Q: What does r2SCAN with HSE06 band edges give for O-site N in Sc2WO6 (space group P42/mnm) (on the 8j site with fractional coordinates 0.31, 0.31, 0.35)?
A: The unpaired electron number in the q = 0 state is 1 and the unpaired electron number in the q = -1 state is 0.00.

Task: estimate the r2SCAN with HSE06 band edges result for Zr-site Mn in ordered Zr0.75Ti0.25O2 (space group I-42m) (Wyck. 4d, x/a = 0, y/b = 0.5, z/c = 0.25).
Answer: unpaired electron number in the q = +3 state 0.00, unpaired electron number in the q = +2 state 1, unpaired electron number in the q = +1 state 2, unpaired electron number in the q = 0 state 3, unpaired electron number in the q = -1 state 4 and unpaired electron number in the q = -2 state 5